Calculated properties

With DFT-r2SCAN, we obtain for La₃RuN (Pnma, orthorhombic) a size of the N NMR quadrupolar coupling CQ of 0.200 MHz and a frequency of the uppermost N NQR line of 0.173 MHz.
Calculations on Ca₂AuZn₂P₃ (P6₃/mmc, hexagonal) with DFT-r2SCAN yield a size of the Zn NMR quadrupolar coupling CQ of 1.19 MHz and a frequency of the uppermost Zn NQR line of 0.357 MHz.
Calculations on LuCoGe₂ (Cmcm, orthorhombic) with DFT-r2SCAN yield a size of the Co NMR quadrupolar coupling CQ of 3.00 MHz and a frequency of the uppermost Co NQR line of 0.643 MHz.
Calculations on MgBe₂TeO₆ (C2/c, monoclinic) with DFT-r2SCAN yield a size of the Be NMR quadrupolar coupling CQ of 0.296 MHz, a frequency of the uppermost Be NQR line of 0.153 MHz, a main component Vzz of the EFG tensor at Te of -13.7 ×10²¹ V/m² and an EFG asymmetry parameter η at the Te site of 0.12.
With r2SCAN+rVV10, we obtain for K3LaBi2Te6 (C2/m) a size of the Bi NMR quadrupolar coupling CQ of 33.3 MHz and a frequency of the uppermost Bi NQR line of 5.56 MHz.
With DFT-r2SCAN, we obtain for Hf4Rh3Zn (I4/mmm) a size of the Zn NMR quadrupolar coupling CQ of 7.35 MHz and a frequency of the uppermost Zn NQR line of 2.20 MHz.
Calculations on Ta₂Fe₅GaB₂ (P4/mbm, tetragonal) with DFT-r2SCAN yield a size of the Ga NMR quadrupolar coupling CQ of 6.86 MHz, a frequency of the uppermost Ga NQR line of 3.56 MHz, a main component Vzz of the EFG tensor at B of -0.27 ×10²¹ V/m², an EFG asymmetry parameter η at the B site of 0.25, a size of the B NMR quadrupolar coupling CQ of 0.269 MHz and a frequency of the uppermost B NQR line of 0.136 MHz.
With DFT-r2SCAN, we obtain for Bi₂ZnSnO₆ (P2₁/c, monoclinic) a size of the Zn NMR quadrupolar coupling CQ of 6.72 MHz, a frequency of the uppermost Zn NQR line of 1.86 MHz, a main component Vzz of the EFG tensor at Sn of 2.26 ×10²¹ V/m² and an EFG asymmetry parameter η at the Sn site of 0.68.
With DFT-r2SCAN, we obtain for SrMgTiPt₂ (I4̄m2, tetragonal) a size of the Mg NMR quadrupolar coupling CQ of 5.64 MHz, a frequency of the uppermost Mg NQR line of 1.69 MHz, a main component Vzz of the EFG tensor at Ti of 1.34 ×10²¹ V/m², an EFG asymmetry parameter η at the Ti site of 0.00, a size of the Ti NMR quadrupolar coupling CQ of 7.97 MHz and a frequency of the uppermost Ti NQR line of 1.71 MHz.
With DFT-r2SCAN, we obtain for LaNbRu (P4/nmm, tetragonal) a size of the Nb NMR quadrupolar coupling CQ of 57.1 MHz, a frequency of the uppermost Nb NQR line of 9.51 MHz, a main component Vzz of the EFG tensor at Ru of 2.33 ×10²¹ V/m², an EFG asymmetry parameter η at the Ru site of 0.00, a size of the Ru NMR quadrupolar coupling CQ of 25.9 MHz and a frequency of the uppermost Ru NQR line of 7.77 MHz.
With DFT-r2SCAN, we obtain for CaCuZnSi₂ (I4̄m2, tetragonal) a size of the Cu NMR quadrupolar coupling CQ of 9.76 MHz, a frequency of the uppermost Cu NQR line of 4.88 MHz, a main component Vzz of the EFG tensor at Zn of -2.59 ×10²¹ V/m², an EFG asymmetry parameter η at the Zn site of 0.00, a size of the Zn NMR quadrupolar coupling CQ of 7.65 MHz and a frequency of the uppermost Zn NQR line of 2.29 MHz.
Calculations on BaCuAgAs₂ (I4̄m2, tetragonal) with DFT-r2SCAN yield a size of the Cu NMR quadrupolar coupling CQ of 0.977 MHz, a frequency of the uppermost Cu NQR line of 0.489 MHz, a main component Vzz of the EFG tensor at Ag of 0.30 ×10²¹ V/m², an EFG asymmetry parameter η at the Ag site of 0.00, a main component Vzz of the EFG tensor at As of 22.2 ×10²¹ V/m² and an EFG asymmetry parameter η at the As site of 0.06.